Calculated properties

Task: estimate the r²SCAN result for TiSi2O6 in C2/c, no. 15.
Answer: volume of the conventional unit cell (36 atoms) 419.0 Å³ and volume per atom 11.64 Å³

Task: estimate the AM05 result for hexagonal Laves phase ZrAl2.
Answer: volume of the conventional unit cell (12 atoms) 208.0 Å³ and volume per atom 17.33 Å³

Task: estimate the PBEsol result for Ni3Pt in I4/mmm, no. 139.
Answer: volume of the conventional unit cell 93.10 Å³ and number of atoms in the cell 8

Q: What does SevenNet-l3i5 (machine-learned potential) give for TlO4Cl in F-43m, no. 216?
A: The volume of the conventional unit cell (Z = 4) is 471.3 Å³.

Q: What does PET-OMat-S (machine-learned potential) give for Gd2InO2 in I4/mmm, no. 139?
A: The volume of the conventional unit cell (Z = 2) is 217.3 Å³.

Task: estimate the r²SCAN result for BaCu2F8 in I422, no. 97.
Answer: volume of the conventional unit cell 357.3 Å³ and number of formula units Z 2

Task: estimate the r²SCAN result for La2Pd2SiP in P-6m2, no. 187.
Answer: volume of the conventional unit cell 131.2 Å³, number of formula units Z 1 and volume per atom 21.86 Å³

Q: What does PBEsol give for Sn5Si in Cmc2_1, no. 36?
A: The volume of the conventional unit cell (Z = 4) is 832.6 Å³.

Q: What does r²SCAN give for ZnAl2B2ON4 in C2/m, no. 12?
A: The volume of the conventional unit cell (Z = 2) is 177.0 Å³ and the volume per atom is 8.850 Å³.

Task: estimate the rev-vdW-DF2 result for Pt2SeS3 in P-3m1.
Answer: volume of the conventional unit cell (12 atoms) 226.7 Å³ and volume per atom 18.89 Å³

Task: estimate the LDA result for SnGe2Si2 in Imm2.
Answer: volume of the conventional unit cell (20 atoms) 457.2 Å³

Q: What does r²SCAN give for BiZr7W16O64 in R3, no. 146?
A: The volume of the conventional unit cell (hexagonal axes, 528 atoms) is 9383 Å³.